Formula; Space group; Case; Functional; Remark; Result
Al13.1Ta12.1Ti8.4O66.5 glass; -; -; r2SCAN+rVV10; a learned potential made the glass; mass density 5.43 g/cc
CdMg3O7Zn3; R3m; -; vdW-DF-cx; -; computed lowest direct bandgap 0.713 eV
CdKLiS2; C2/m; -; HSE; -; computed E_gap 3.03 eV
AlBiV3; I4/mmm; -; r2SCAN+rVV10; -; volume 17.6 Å3/atom
Au2BaMg3; P6/mmm; -; r²SCAN; -; "barium 5d density of states at the Fermi energy per eV per barium atom 0.86; gold 5d density of states at the Fermi energy per eV per gold atom 0.046"
AgF6Ru; F-43m; -; r²SCAN; -; "average QTAIM charge of Ag 0.88 e; average QTAIM charge of Ru 2.50 e; average QTAIM charge of F -0.56 e"
BaSn5Te6; C2/m; -; r2SCAN + SOC; -; "valence-band spin splitting Δv 0.00 meV; spin-splitting parameter α of the valence band 0.00 eV Å; spin-orbit-induced spin splitting in the conduction band 0.00 meV; coefficient α of the linear-in-k spin splitting in the conduction band 0.00 eV Å"
Au2CLa6N; P2_1/c; -; r²SCAN; -; volume 26.2 Å3/atom
Co2MnZn2; R-3m; -; r²SCAN; -; "Vzz at the Mn nucleus 3.73 ×10²¹ V/m²; asymmetry parameter of the electric field gradient at Mn 0.00; Mn quadrupolar coupling magnitude 29.8 MHz; highest pure quadrupole resonance frequency of manganese 8.94 MHz; Vzz at the Co nucleus 2.32 ×10²¹ V/m²; asymmetry parameter of the electric field gradient at Co 0.00"
cubic O3Y2; -; complex of an O vacancy defect and an Y vacancy defect; HSE; the host may rearrange around v_O–v_Y(+2); total magnetic moment in charge state +2 1 μB
Cl6HgRb2Tc; C2/m; -; r2SCAN+rVV10; -; VB1–VB2 splitting in the spin channel of the VBM 0.14 eV
Bi2FeSbO8; Cmmm; -; r2SCAN+U; -; "logarithmic volume derivative of the magnetic moment 0.08; K 162 GPa"